crystal; space group; theory; result
monoclinic Hg2Cd2ZnTe5; C2; r²SCAN+rVV10; volume of the unit cell (20 atoms) 664.2 Å³
rhombohedral PbHg6Te7; R3m; MACE-MPA-0 (machine-learned potential); volume of the unit cell (hexagonal axes, Z = 3) 1623 Å³
tetragonal Sb4GaNAs4; I-4; DFT-r2SCAN; "volume of the unit cell 494.9 Å³; number of atoms in the cell 20"
cubic TaCu63; Fm-3m; DFT-r2SCAN; "volume of the unit cell 2962 Å³; number of atoms in the cell 256"
monoclinic zinc tin arsenide (ZnSnAs2); Cm; PET-MAD-S 1.6 (machine-learned potential); "volume of the unit cell 202.8 Å³; number of formula units Z 2"
tetragonal BaCaTi2O6; P4/mmm; MACE-MPA-0 (machine-learned potential); "volume of the unit cell 124.2 Å³; number of atoms in the cell 10"
tetragonal TiTaRu2Ga4; P4mm; PET-OMat-S (machine-learned potential); "volume of the unit cell 128.5 Å³; number of formula units Z 1; volume per atom 16.07 Å³"
orthorhombic bismuth oxide (Bi2O3); Pnma; DFT-PBE; "volume of the unit cell 335.8 Å³; number of formula units Z 4"
SnS; Immm; DFT-PBE; "volume of the unit cell (20 atoms) 507.2 Å³; volume per atom 25.36 Å³"
monoclinic YCoZn11; C2/m; r²SCAN+rVV10; "volume of the unit cell 378.8 Å³; number of atoms in the cell 26"
monoclinic Si2SSe3; C2; DFT-PBE; "volume of the unit cell 632.3 Å³; number of atoms in the cell 24"
rhombohedral RbCd2BO3Cl2; R32; optB86b-vdW; "volume of the unit cell (hexagonal axes, Z = 3) 680.0 Å³; volume per atom 25.19 Å³"